{"formula": "Ba4NI4F", "sg": "I222, no. 23", "xc": "r²SCAN+rVV10", "total magnetic moment [μB per formula unit]": 0.00}
{"formula": "Pb15OsTe24", "sg": "P1, no. 1", "xc": "r²SCAN+rVV10", "magnetic moment [μB per formula unit]": 0.00}
{"formula": "BeZnGe2As4", "sg": "I-42m, no. 121", "xc": "r²SCAN+rVV10", "total spin moment [μB/formula unit]": 0.00}
{"formula": "ZrTiAs", "sg": "I4/mmm", "xc": "r²SCAN+rVV10", "net magnetic moment [μB per formula unit]": 0.00}
{"formula": "BaMn3O6", "sg": "Pnma, no. 62", "xc": "r2SCAN", "total magnetic moment per formula unit [μB]": 0.00}
{"formula": "alpha-antimony telluride", "xc": "r2SCAN", "net moment [μB/formula unit]": 0.00}
{"formula": "LaZr2Co9", "sg": "R-3m", "xc": "r2SCAN", "net magnetic moment per f.u. [μB]": 11.72}
{"formula": "In(TeO3)F", "sg": "P21/m, no. 11", "xc": "r2SCAN", "total magnetic moment per formula unit [μB]": 0.00}
{"formula": "Cd2TiO4", "sg": "P4322, no. 95", "xc": "HSE06", "total spin moment [μB/formula unit]": 0.00}
{"formula": "ZrV2O6F2", "sg": "C2/m, no. 12", "xc": "r²SCAN+D4", "magnetic moment [μB per formula unit]": 0.00}
{"formula": "Y4Mg3Ir2", "sg": "P2/m, no. 10", "xc": "LDA", "magnetic moment [μB per formula unit]": 0.00}
{"formula": "Rb2MnGeS4", "sg": "Fddd", "xc": "r²SCAN+rVV10", "magnetic moment per formula unit [μB]": 0.00}
{"formula": "Fe4CoPt3", "sg": "P4/mmm, no. 123", "xc": "HSE06", "total magnetic moment [μB per formula unit]": 16.43}
{"formula": "AlB2-type chromium diboride", "xc": "PBEsol", "remark": "other calculations of this phase find no net moment", "total magnetic moment [μB/formula unit]": 0.57}
{"formula": "CoAg", "sg": "R-3m", "xc": "PBEsol", "remark": "another spin order may be lower", "magnetic moment per formula unit [μB]": 1.70}
{"formula": "LiGdOSe", "sg": "P4/nmm", "xc": "r2SCAN", "net moment per formula unit [μB]": 0.00}
{"formula": "RaSi2S5", "sg": "I-42d, no. 122", "xc": "r2SCAN", "total magnetic moment [μB/formula unit]": 0.00}
{"formula": "KMoAl2F6", "sg": "Fm-3m", "xc": "PBE", "remark": "another spin order may be lower", "net magnetic moment [μB per formula unit]": 3.0}
{"formula": "orthorhombic perovskite LaTmO3", "xc": "r2SCAN", "remark": "4f moments left out", "magnetic moment [μB/formula unit]": 0.00}
{"formula": "LaYAl2O6", "sg": "Pmc21", "xc": "r2SCAN", "total spin moment [μB per formula unit]": 0.00}
{"formula": "YNi4As2", "sg": "P42/mnm, no. 136", "xc": "r2SCAN", "net magnetic moment [μB per formula unit]": 0.00}
{"formula": "Li4BeN2", "sg": "Immm, no. 71", "xc": "r2SCAN", "net magnetic moment [μB per formula unit]": 0.00}
{"formula": "LiBaCeS3", "sg": "Cmcm, no. 63", "xc": "r²SCAN+rVV10", "total spin moment [μB per formula unit]": 0.00}
{"formula": "HfWCu4", "sg": "F-43m", "xc": "HSE03", "remark": "another spin order may be lower", "magnetic moment [μB/formula unit]": 3.28}
{"formula": "FePtNi2", "sg": "Cmmm, no. 65", "xc": "RPBE", "remark": "another spin order may be lower", "total magnetic moment per formula unit [μB]": 4.50}
{"formula": "Sr3PbO4", "sg": "Fmm2, no. 42", "xc": "r2SCAN", "net magnetic moment [μB/formula unit]": 0.00}
{"formula": "SrAg3Sb2", "sg": "P-3m1, no. 164", "xc": "r2SCAN", "net magnetic moment per f.u. [μB]": 0.00}
{"formula": "WS3", "sg": "P21/m", "xc": "r²SCAN+rVV10", "magnetic moment per formula unit [μB]": 0.00}
{"formula": "Fe3RuPd12", "sg": "P4/mmm, no. 123", "xc": "r2SCAN", "net magnetic moment [μB/formula unit]": 16.98}
{"formula": "FeCdSn2SbAs3", "sg": "Cm, no. 8", "xc": "PBEsol", "remark": "not the ground state", "net moment [μB/formula unit]": 2.62}
{"formula": "LaEuAl8", "sg": "Cmmm, no. 65", "xc": "r²SCAN+D3(BJ)", "remark": "another spin order may be lower", "magnetic moment [μB/formula unit]": 7.10}
{"formula": "lutetium phosphate (LuPO4)", "sg": "Cmcm, no. 63", "xc": "r2SCAN", "total magnetic moment [μB/formula unit]": 0.00}